{"formula": "high quartz (silica)", "xc": "PET-MAD-S 1.6 (machine-learned potential)", "conventional cell volume (9 atoms) [Å³]": 123.0, "volume per atom [Å³]": 13.67}
{"formula": "CrGa2Te3", "sg": "R3m", "xc": "r2SCAN+D4", "volume of the unit cell (hexagonal axes) [Å³]": 484.4, "number of atoms in the cell": 18}
{"formula": "rhombohedral bismuth", "xc": "DFT-LDA", "volume of the conventional unit cell (hexagonal axes) [Å³]": 203.3, "number of atoms in the cell": 6}
{"formula": "magnesium oxide (MgO)", "sg": "Fm-3m", "xc": "PET-OMat-S (machine-learned potential)", "cell volume V (8 atoms) [Å³]": 77.12, "volume per atom [Å³]": 9.640}